CaSn2 [Cmmm] by DFT-r2SCAN -> ħω_p (intraband, unscreened) 5.65 eV, minimum unscreened ħω_p over polarizations 4.63 eV, lowest plasmon excitation energy 12.91 eV, quasi-static Q_LSPR (−ε_1/ε_2) at 633 nm 0.96, solar absorptance α_s (opaque) 25 %, luminous transmittance of a 10 nm thick film 22 %